Calculated properties

Compound, Symmetry, Method, Result
Sr2MgSe3, Immm, LAK, unit cell volume 338.0 Å³; number of formula units Z 2
LuCoC2 (lutetium cobalt carbide), Amm2, HSE12, unit cell volume 90.06 Å³; number of formula units Z 2
cadmium(II) oxide (CdO), Pm-3n, MACE-MPA-0 (machine-learned potential), unit cell volume (Z = 6) 251.4 Å³
B3 calcia, -, HSE, unit cell volume 141.7 Å³; number of formula units Z 4
Hg-Sn compound Hg5Sn3, P4/mmm, GGA-PBEsol, unit cell volume (8 atoms) 192.7 Å³
ZrPtGe2 (zirconium platinum germanide), P4/nmm, r²SCAN, unit cell volume 139.1 Å³; number of formula units Z 2; volume per atom 17.39 Å³
BaAsSi, P-6m2, r²SCAN, unit cell volume 83.41 Å³; number of formula units Z 1
Ta-Ni-Rh compound Ta10Ni2Rh3, Pnnm, r²SCAN, unit cell volume (Z = 2) 482.1 Å³
CuNi3Zn4, I4/mmm, GGA-PBEsol, unit cell volume (Z = 2) 187.3 Å³
Hg3Zn4S3Te4, R3m, r²SCAN, "unit cell volume (hexagonal axes, 42 atoms) 1150 Å³"
Al2GeSiTe6, Cc, r2SCAN+rVV10, unit cell volume 1327 Å³; number of formula units Z 4
SiHIF2, P-1, r2SCAN+D4, unit cell volume 212.6 Å³; number of formula units Z 2; volume per atom 21.26 Å³
Sn3SiGe4, R3m, GGA-PBEsol, "unit cell volume (hexagonal axes, 24 atoms) 642.2 Å³"
Tb2Zn2Ga3, Cmcm, r²SCAN, unit cell volume 542.6 Å³; number of atoms in the cell 28
VHfS3Se, P3m1, rVV10, unit cell volume (6 atoms) 127.6 Å³
Ni12SnB5 (nickel tin boride), Immm, r²SCAN, unit cell volume 345.2 Å³; number of atoms in the cell 36